Calculated properties

InTi4N5 in R-3m
functional: PET-MAD, harmonic, on a structure that the potential relaxed and DFT didn't
frequency of the softest zone-centre optic mode with a machine-learning interatomic potential (negative when imaginary): 47 1/cm
highest Γ-point phonon frequency without LO-TO splitting (machine-learning potential): 645 1/cm
lowest phonon frequency at cell-doubling wavevectors from a machine-learning potential (negative if imaginary): 36 1/cm
MLIP minimum phonon frequency ω$_{min}$ (negative if imaginary, otherwise 0): 0 1/cm
highest phonon wavenumber calculated with a machine-learning force field: 674 1/cm
average phonon frequency from a machine-learning interatomic potential: 371 1/cm

ScAg$_{4}$Zn$_{5}$ in No. 123
functional: r2SCAN meta-GGA
E$_{f}$: -0.10 eV/atom

Li$_{2}$NiH$_{5}$ in No. 63
functional: r2SCAN meta-GGA
E$_{f}$: -0.25 eV/atom

Ti$_{4}$AlC$_{2}$Se in No. 187
functional: r2SCAN meta-GGA
n(Ti 3d) per atom summed over filled states: 2.8
occupied Ti 3d band centre relative to E$_{F}$: -2.56 eV
n(Al 3p) per atom summed over filled states: 2.3
occupied Al 3p band centre relative to E$_{F}$: -2.35 eV
n(C 2p) per atom summed over filled states: 3.4
occupied C 2p band centre relative to E$_{F}$: -3.49 eV

Ti$_{4}$Nb$_{2}$Mn in No. 12
functional: r2SCAN meta-GGA
ω$_{p}$: 3.60 eV
rms Fermi velocity ⟨v_F²⟩^(1/2): 2.72 ×10⁵ m/s
product of resistivity and mean free path: 11.0 ×10⁻¹⁶ Ω m²
ω$_{p}$,min: 2.50 eV
ω$_{p}$,max: 4.93 eV
resistivity–mean free path product along the best axis: 6.12 ×10⁻¹⁶ Ω m²

HgCdO$_{2}$ in No. 166, Hg$_\text{i}$, in equilibrium with the phases into which the crystal would decompose
functional: r2SCAN with HSE06 band edges
remark: further charges may be stable
formation energy in the +1 charge state with the Fermi level at the valence band maximum: 1.78 eV
formation energy in the 0 charge state with the Fermi level at the valence band maximum: 2.94 eV

SrAg$_{2}$AlSe$_{4}$ in No. 23
functional: TASK
density of states within about 0.4 eV of the Fermi energy: 0.258 states/eV per atom

Ag2MnF8 in C2/m
functional: HSE06 hybrid DFT
calculated smallest direct gap: 2.55 eV